First-principles data

[r2SCAN+rVV10] Hf2Sb2S7 in Imm2: energy of formation = -1.0 eV/atom
[DFT (r2SCAN)] BaY₄Si₅O₁₇(010) surface in P2₁/m, outermost layer a half layer of O, subsurface O and Y: surface energy = 1.3 J/m2
[r2SCAN+D3(BJ)] Sb₄S₃ in R3̄m, under biaxial strain of -1.5% in the (0001) plane: lattice constant a = 3.956 Å, lattice constant c = 80.99 Å, density = 5.295 g/cm³, mean distance to the nearest neighbour = 2.745 Å, shortest distance from S to its first shell of neighbours = 2.664 Å, longest distance from S to its first shell of neighbours = 2.898 Å
[r2SCAN + SOC] Ba₃P₄O₁₃ in P1̄, p-type transport (remark: The holes are so heavy that they may hop rather than move in bands, which the calculation assumes): Seebeck coefficient at 300 K (doping 1e+18 per cm³) = 725 μV/K, Seebeck coefficient at 300 K (doping 1e+19 per cm³) = 526 μV/K, Seebeck coefficient at 300 K (doping 1e+20 per cm³) = 327 μV/K, Seebeck coefficient at 300 K (doping 1e+21 per cm³) = 119 μV/K
[DFT (r2SCAN)] LaMg₈Pd₄ in I4/mmm: elastic constant (C11) = 132 GPa, elastic constant (C12) = 44.6 GPa, elastic constant (C13) = 32.4 GPa, elastic constant (C33) = 160 GPa, elastic constant (C44) = 16.0 GPa, elastic constant (C66) = 17.1 GPa
[DFT (r2SCAN)] Zr₂ZnAs in Amm2: resistivity times mean free path along worst axis = 21.5 ×10⁻¹⁶ Ω m²
[r2SCAN+rVV10] Ho₅PdBi₂ in Pnma: quadrupole coupling size (Bi) = 138 MHz, highest NQR line (Bi) = 21.8 MHz
[DFT (r2SCAN)] BaAg₂In₉ in P6/mmm: electrons per atom (filled shells, Ba 5p) = 6.0, band centre from the Fermi level (filled shells, Ba 5p) = -14.84 eV, electrons per atom (filled shells, Ag 4d) = 9.7, band centre from the Fermi level (filled shells, Ag 4d) = -5.82 eV, electrons per atom (filled shells, In 5s) = 1.3, band centre from the Fermi level (filled shells, In 5s) = -5.11 eV
[DFT (r2SCAN)] Ti₃CNS in P3̄m1: electrons per atom (filled shells, S 3p) = 4.6, band centre from the Fermi level (filled shells, S 3p) = -5.37 eV
[DFT (r2SCAN)] Be₂Ge₂As₃P in C2: hole Frohlich coupling = 0.100, hole polaron binding = 4.0 meV, mean longitudinal polar phonon = 40 meV
[DFT (r2SCAN)] TiVP₂ in P3̄m1: plasma frequency = 2.62 eV, rms Fermi velocity = 2.64 ×10⁵ m/s, resistivity times mean free path = 20.4 ×10⁻¹⁶ Ω m², lowest plasma frequency = 2.14 eV, highest plasma frequency = 2.83 eV, resistivity times mean free path along best axis = 17.3 ×10⁻¹⁶ Ω m²
[hybrid DFT (HSE06)] amorphous Hf2Si2O5N2, interstitial C (remark: this method failed its lab check in oxides; a learned potential made the glass): standard deviation over sites of the transition level above valence band (+3/+2) = 0.35 eV, standard deviation over sites of the transition level above valence band (+2/+1) = 0.57 eV, standard deviation over sites of the transition level above valence band (+1/0) = 0.44 eV, standard deviation over sites of the transition level above valence band (0/-1) = 0.48 eV, standard deviation over sites of the transition level above valence band (-1/-2) = 0.59 eV, standard deviation over sites of the transition level above valence band (+2/0) = 0.37 eV
[DFT (r2SCAN)] Ba₄GeO in C2/c: electrons per atom (filled shells, O 2p) = 5.3, band centre from the Fermi level (filled shells, O 2p) = -3.82 eV
[DFT (r2SCAN)] TiTa₃ in P4/mmm: plasma frequency = 6.16 eV, rms Fermi velocity = 4.41 ×10⁵ m/s, resistivity times mean free path = 6.14 ×10⁻¹⁶ Ω m², lowest plasma frequency = 6.02 eV, highest plasma frequency = 6.45 eV, resistivity times mean free path along best axis = 5.84 ×10⁻¹⁶ Ω m²
[DFT (r2SCAN)] LaPd₂Sn in Pnma: colour CIELAB (L*) = 77, colour CIELAB (a*) = 2, colour CIELAB (b*) = 6, colour CIELAB (C*) = 6
[DFT (r2SCAN)] Mg₂AgSn in P4/mmm: volume = 20 Å³/atom
[DFT (r2SCAN)] Sc₄AsTe₃ in Cmmm: plasma frequency = 2.89 eV, rms Fermi velocity = 3.78 ×10⁵ m/s, resistivity times mean free path = 23.5 ×10⁻¹⁶ Ω m², lowest plasma frequency = 2.48 eV, highest plasma frequency = 3.20 eV, resistivity times mean free path along best axis = 19.8 ×10⁻¹⁶ Ω m²
[r2SCAN+rVV10 with HSE06 band edges] Pt (111) deposited on CaTiO₃ (001): electron barrier = 0.837 eV
[r2SCAN with dielectric-dependent hybrid r2SCAN band edges] SiO2 on Si(001), rough model (remark: the glass was annealed by switching bonds; doubtful; this method missed its lab check): photoemission threshold = 4.31 eV
[HSEsol] Ti₂V₃Cu in R3̄m: volume = 14 Å³/atom
[DFT (r2SCAN)] CaAlIrO₆ in P3̄1c: resistivity times mean free path along worst axis = 367 ×10⁻¹⁶ Ω m²
[hybrid DFT (HSE06)] WPd₁₂(001) surface in Im3̄, 11.0 Å thick film: calculated band gap = 0.0 eV
[HISS] Mg₄TeSe₃ in Pm3̄m, under biaxial strain of +2% in the (111) plane: calculated band gap = 2.2 eV
[DFT (r2SCAN)] Pb4MgS5 in R-3m: lowest optical phonon at the zone centre (negative if imaginary) = 31.99 cm⁻¹